Computed values

Q: What does LDA give for cubic Mn$_3$V in Pm-3m?
A: The cell volume V is 42.91 Å³ and the number of formula units Z is 1.

Task: estimate the r2SCAN result for LaAg2Pt3 in Cmmm.
Answer: cell volume V 234.9 Å³, number of formula units Z 2 and volume per atom 19.57 Å³

Q: What does r2SCAN give for tetragonal Ge$_3$Nb$_5$ in I4/mcm?
A: The cell volume V (32 atoms) is 533.1 Å³.

Task: estimate the AM05 result for tetragonal O$_6$Sn$_2$TaTi in P4/mmm.
Answer: cell volume V (10 atoms) 125.4 Å³ and volume per atom 12.54 Å³

Task: estimate the Stillinger-Weber (force field) result for Cd₄SeSTe₂ in No. 6.
Answer: cell volume V (16 atoms) 478.9 Å³

Task: estimate the r2SCAN+rVV10 result for Cs2PbF6 in P63mc.
Answer: cell volume V 357.3 Å³ and number of formula units Z 2

Q: What does MACE-MPA-0 (machine-learned potential) give for rhombohedral praseodymium aluminate in R-3c?
A: The cell volume V (hexagonal axes) is 329.7 Å³ and the number of formula units Z is 6.

Task: estimate the LDA result for orthorhombic Cu$_2$MgS$_2$Se$_2$Si in Fmm2.
Answer: cell volume V (Z = 4) 624.2 Å³ and volume per atom 19.50 Å³